First-principles data

crystal  space group  functional  real relative permittivity (n² − k²) at 633 nm  imaginary part of the dielectric function at 633 nm
Pt2CoO6  P-31m, #162  r²SCAN+U  5.4  2.4